Simulation summary

Formula & Space group & Case & Functional & Remark & Result & experiment \\
\hline
Ba$_3$WO$_6$ (tribarium tungstate) & C2/m, No. 12 & - & r2SCAN & - & single-crystal elastic constant C44 38.9 GPa; single-crystal elastic constant C55 45.1 GPa; single-crystal elastic constant C66 9.5 GPa; single-crystal elastic constant C15 8.3 GPa; single-crystal elastic constant C25 -11.4 GPa; single-crystal elastic constant C35 -20.2 GPa & - \\
V$_2$SSe$_3$ & Pmn2$_1$, No. 31 & -1.5% biaxial strain parallel to (001) & PBEsol+DMFT & - & max. long-lived d moment (PM state) 0.618 μ_B; max. instantaneous d moment 1.907 μ_B; m*/m$_{band}$ 1.566 & - \\
Ti5C4O & R-3m & - & r2SCAN & - & superconducting gap parameter Δ 4.6 meV; relative variation of the superconducting energy gap Δ 32 %; superconducting London penetration depth 74 nm; coherence length in the superconducting state 7.8 nm; phonon-enhanced Sommerfeld coefficient 22 mJ/(K² mol of formula units); spin-summed Fermi-level DOS 0.45 per eV per atom & - \\
SrRhPdGe$_2$ & P4/nmm, No. 129 & - & r2SCAN & - & interband ε$_2$ at 3 eV 7.1; interband ε$_2$ at 5 eV 6.7 & - \\
PtNbSe$_4$ & P2/m, No. 10 & in the ZrNbSe$_4$ lattice & HSE06+D3(BJ) & - & calculated bandgap 0.0 eV & - \\
Sc$_2$WO$_6$ & P4$_2$/mnm, No. 136 & - & r2SCAN & - & ΔE$_{hull}$ 9 meV per atom; cohesive energy (E$_{coh}$) 6.87 eV per atom; calculated density 5.82 g cm⁻³; formation energy per atom including spin-orbit coupling -3.193 eV per atom & - \\
NaK2Rb2F5 & C2/m & - & r2SCAN & - & E$_f$ -2.9 eV per atom & - \\
TiFeRuSi & F-43m & interstitial H & r2SCAN with HSE06 band edges & - & (+1/0) thermodynamic transition level above the valence band edge 1.37 eV; (+1/0) thermodynamic transition level below the conduction band edge 0.00 eV & - \\
Bi$_4$As$_2$S$_3$ & P$\bar{3}$m1, No. 164 & holes in the valence band & r2SCAN + spin-orbit coupling & The undoped crystal's own electrons and holes change the coefficient by 10 μV/K or more up to 10¹⁹ per cm³ at 300 K, up to 10²⁰ at 600 K and up to 10²⁰ at 900 K, and the second set's often at heavier doping and lower temperature too. Those values hang on the gap, and on giving electrons and holes the same relaxation time. r2SCAN usually makes a gap too narrow. HSE06 gives these bands a gap of 0.10 eV & thermopower at room temperature for a doping level of 1e+18 cm⁻³ 69 μV/K; thermopower at room temperature for a doping level of 1e+19 cm⁻³ 191 μV/K; thermopower at room temperature for a doping level of 1e+20 cm⁻³ 153 μV/K; thermopower at room temperature for a doping level of 1e+21 cm⁻³ 68 μV/K & - \\
La$_2$Pt$_3$InGa$_4$ & P$\bar{4}$m2, No. 115 & - & r2SCAN & - & E$_f$ -1.0 eV per atom & - \\
Sr$_4$Sb$_2$O & I$\bar{4}$2d, No. 122 & - & revTPSS & - & net magnetic moment μ 0.0 μB/atom & - \\
SrSnSe$_2$ & P2$_1$/m, No. 11 & - & r2SCAN+rVV10 shifted to the HSE06 gap & - & long-wavelength refractive index 3.31; electronic part of the relative permittivity (ε$_{el}$) 11.0; n at 589 nm 3.70; long-wavelength refractive-index anisotropy 0.669; birefringence at 589 nm 0.679; E$_{onset}$ (direct absorption, α = 1/μm) 0.96 eV & - \\
ZrCl$_4$ (zirconium chloride) & P2/c, No. 13 & - & MACE-MPA-0 (a learned potential that was trained on PBE), at its own relaxed structure and not DFT's & - & E$_f$ -1.8 eV per atom & formation enthalpy -980.5 kJ/mol (single crystal, 298 K) \\
Zr$_2$CSb & R$\bar{3}$m, No. 166 & - & PET-OMat-S (machine-learned potential) & - & E$_f$ -0.8 eV per atom & - \\
K$_2$InVCl$_6$ & P$\bar{1}$, No. 2 & - & r2SCAN+U+rVV10 & - & effective mass of electrons along the crystallographic a axis 1.3 m_0 & - \\
Cu$_4$SnP$_{10}$ & R3m, No. 160 & O dopant on a P site, Wyckoff position 9b at (0.16, 0.84, 0.83), most favourable chemical potential limit for the defect & r2SCAN with HSE06 band edges & further charges may be stable & formation energy (charge +1, Fermi level at VBM) 1.50 eV; formation energy (charge 0, Fermi level at VBM) 2.38 eV; formation energy (charge -1, Fermi level at VBM) 3.24 eV & - \\
Bi$_2$FeAlO$_6$ & R3, No. 146 & - & r2SCAN+U and HSE06 & - & electronic part of the relative permittivity (ε$_{el}$) 5.64; ionic part of the relative permittivity 39.7; refr. index 2.38; Δn 0.080; below-bandgap Fresnel reflectance 0.166; electronic dipole polarizability 17.2 Å³ per formula unit & - \\
HfPdAgGa & F$\bar{4}$3m, No. 216 & in the HfPdCuGa lattice & vdW-DF2 & - & mean density of states in a window of roughly ±0.2 eV centred on E$_F$ 0.380 states/eV per atom; avg. Fermi velocity v$_F$ 5.556 10⁵ m/s & - \\
RbAg$_3$S$_2$ & C2/m, No. 12 & N dopant on a S site, 4i site at (0.48, 0, 0.77) & r2SCAN with HSE06 band edges & - & N$_{unpaired}$ (q = 0) 1; N$_{unpaired}$ (q = -1) 0.00 & - \\
LiTlHPO$_3$ & C2, No. 5 & - & r2SCAN+rVV10 & - & K/μ 2.70; longitudinal sound velocity 2.96 km s⁻¹; transverse speed of sound 1.48 km s⁻¹; mean sound speed 1.66 km s⁻¹; Debye temperature 207 K; minimum phonon thermal conductivity 0.58 W m⁻¹ K⁻¹ & - \\
CaIr$_2$Ge$_2$ & I4/mmm, No. 139 & n-type carriers & r2SCAN + spin-orbit coupling & The undoped crystal's own electrons and holes change the coefficient by 10 μV/K or more up to 10²¹ per cm³ at 300 K, up to 10²¹ at 600 K and up to 10²¹ at 900 K, and the second set's often at heavier doping and lower temperature too. Those values hang on the overlap, and on giving electrons and holes the same relaxation time & thermopower at room temperature for a doping level of 1e+18 cm⁻³ -1 μV/K; thermopower at room temperature for a doping level of 1e+19 cm⁻³ -1 μV/K; thermopower at room temperature for a doping level of 1e+20 cm⁻³ -1 μV/K; thermopower at room temperature for a doping level of 1e+21 cm⁻³ -1 μV/K & - \\
TiMn$_4$Pt$_{15}$ & P4/mmm, No. 123 & - & r2SCAN & - & net magnetic moment μ 0.9 μB/atom & - \\
TiTaB2 & Pmmm & - & r2SCAN & - & average volume per atom 11 Å3/atom & - \\
Na4SiSe4 & Pnma & - & r2SCAN+rVV10 & - & E(VB) − E(VB−1) 0.00 eV & - \\
BaLaAl$_2$Ge & Cmcm, No. 63 & - & r2SCAN & - & G-modulus 27.3 GPa; modulus of elasticity 66.1 GPa; lateral contraction ratio ν 0.21; calculated density 4.71 g cm⁻³; bulk modulus B 36.2 GPa; universal elastic anisotropy index 0.80 & - \\
LiBaAs & P$\bar{6}$m2, No. 187 & - & HSE06 + spin-orbit coupling & - & undoped electrical conductivity over relaxation time along the a axis at 600 K 1.4e-05 ×10¹⁸ per Ω m s; undoped electrical conductivity over relaxation time along the a axis at 900 K 0.0016 ×10¹⁸ per Ω m s; ratio of c-axis electrical conductivity to relaxation time at 600 K without doping 8.2e-05 ×10¹⁸ per Ω m s; ratio of c-axis electrical conductivity to relaxation time at 900 K without doping 0.0071 ×10¹⁸ per Ω m s & - \\
K$_3$Cu$_2$PdF$_9$ & P4/mmm, No. 123 & - & HSE06 & - & calculated E$_g$ (direct) 3.26 eV & - \\
TiNbMoIr & F$\bar{4}$3m, No. 216 & - & r2SCAN & - & lightness in the CIE L*a*b* color space 84; a* (CIELAB colour) 3; b* coordinate in CIELAB colour space 2; chroma C* 4 & - \\
Sr$_2$PdPt$_4$Ge$_3$ & P$\bar{4}$m2, No. 115 & - & r2SCAN & - & interband ε$_2$ at 0.5 eV 80; interband ε$_2$ at 0.75 eV 37; interband ε$_2$ at 1 eV 23; interband ε$_2$ at 1.25 eV 22; interband ε$_2$ at 1.5 eV 19; interband ε$_2$ at 2 eV 14 & - \\
Y3Mg4Cu4 & Immm & - & r2SCAN & - & Y 4d contribution to N(E$_F$) in states per eV per Y atom 1.35; Cu 3d contribution to N(E$_F$) in states per eV per Cu atom 0.082 & - \\
Ru$_2$B$_3$ & P6$_3$/mmc, No. 194 & dilute Nb dopant on a Ru site & r2SCAN & with a chemical potential of -0.76 eV for the replaced atom & E$_{sol}$ relative to the pure solute element -0.44 eV & - \\
Ba$_3$GaBi & C2/m, No. 12 & - & r2SCAN+rVV10 & - & volume dependence of the magnetic moment, ∂ln m/∂ln V 0.79; bulk modulus B 19.7 GPa & - \\